Simulation summary

Q: What does HSE06 give for tetragonal HgRu$_3$SiGe (space group I4/mmm, #139)?
A: The lowest optical phonon at the zone centre (negative if imaginary) is -67.91 cm⁻¹.

Q: What does r²SCAN+U give for Cs5CaNi4F15 (space group P63/mmc)?
A: The electron mass (along c) is 34 m_e.

Q: What does HSE06 give for Ni2In-type Rb$_2$S (space group P6$_3$/mmc, #194)?
A: The calculated band gap is 3.1 eV.

Q: What does r²SCAN+rVV10 give for BaCa3S4 (space group P4/mmm)?
A: The volume is 26 Å³/atom.

Q: What does r²SCAN give for trigonal BaZnBe$_2$B$_2$O$_6$F$_2$ (space group P$\bar{3}$, #147) (at T = 300 K)?
A: The frequency below which heat is carried (50%) is 78 cm-1 and the frequency below which heat is carried (90%) is 400 cm-1.

Task: estimate the r²SCAN result for orthorhombic PtCeSi$_2$(131) surface (space group Cmcm, #63).
Answer: surface energy 1.3 J/m2

Task: estimate the r²SCAN+rVV10 result for SnGeS3 (space group P21/c).
Answer: electrons per atom (filled shells, Sn 5s) 1.9, band centre from the valence band top (filled shells, Sn 5s) -5.20 eV, electrons per atom (filled shells, Sn 5p) 1.6, electrons per atom (filled shells, Ge 4s) 1.2, band centre from the valence band top (filled shells, Ge 4s) -10.70 eV and electrons per atom (filled shells, Ge 4p) 2.2

Task: estimate the r²SCAN+U shifted to the HSE06 gap result for rhombohedral MoBiF$_6$ (space group R$\bar{3}$, #148).
Answer: onset of direct absorption at 1 per μm 3.86 eV, calculated onset above band gap 0.33 eV, onset of direct absorption at 10 per μm 5.89 eV, direct absorption at 589 nm 0.00 per μm and efficiency of an ideal solar cell 0.5 μm thick by direct absorption 0.2 %

Task: estimate the HSE06 result for orthorhombic Pd$_2$KF$_5$ (space group Pnma, #62).
Answer: calculated band gap 2.7 eV

Q: What does PBEsol give for tetragonal NiNb$_2$ (space group I4/mcm, #140)?
A: The density of states within about 0.4 eV of the Fermi level is 1.057 states/eV per atom, the shear modulus (Hill average) is 65.41 GPa, the Young's modulus (Hill average) is 177.6 GPa, the elastic constant C11 is 297.4 GPa, the elastic constant C12 is 180.9 GPa and the elastic constant C13 is 145.9 GPa.

Q: What does r²SCAN+U give for monoclinic MoBaF$_7$ (space group P2$_1$/m, #11)?
A: The magnetic moment is 0.1 μB/atom.

Task: estimate the r²SCAN+rVV10 result for C4H7K3O12P2 (space group P-1).
Answer: electrons per atom (filled shells, K 3p) 6.0, band centre from the valence band top (filled shells, K 3p) -10.73 eV, electrons per atom (filled shells, H 1s) 0.5, band centre from the valence band top (filled shells, H 1s) -5.32 eV, electrons per atom (filled shells, C 2p) 2.2 and band centre from the valence band top (filled shells, C 2p) -5.17 eV

Q: What does r²SCAN give for Ti2TaZn (space group P4/mmm)?
A: The states at Fermi level with spin-orbit coupling is 0.96 per eV per atom and the cohesive energy with spin-orbit coupling is 4.65 eV/atom.

Task: estimate the HSE06 + SOC result for holes in monoclinic HgPb$_2$O$_2$Cl$_2$ (space group C2/m, #12).
Answer: highest power factor over relaxation time (with a coefficient of at least 100 microvolt per K, 300 K) 4.1 ×10¹⁰ W/(m K² s)

Q: What does r²SCAN give for tetragonal Ni$_9$Cr$_2$Ge (space group P4/mmm, #123)?
A: The bulk modulus is 199 GPa.

Q: What does r²SCAN-L give for a (10-11) film of Mg2LaAs2 (about 10 Å thick (on the ordered crystal's own axes), with Sb for the outermost As)?
A: The calculated band gap is 0.0 eV.